First-principles data

## trigonal Hg9Te8 [P3m1, trigonal]
DFT (r2SCAN) results
conventional cell volume: 602.8 Å³
number of formula units Z: 1